{"compound": "W3Mo5", "space_group": "C2", "system": "+2.4% biaxial strain in the (001) plane", "method": "r2SCAN meta-GGA", "longest distance from W to its first shell of neighbours [Å]": 2.804, "strain normal to the (001) plane [%]": -2.021}
{"compound": "WTiO4", "space_group": "Cmmm", "method": "DFT-LDA", "longest distance from W to its first shell of neighbours [Å]": 2.000}
{"compound": "SnWO5", "space_group": "Pmn21", "method": "DFT (PBE)", "longest distance from W to its first shell of neighbours [Å]": 2.107}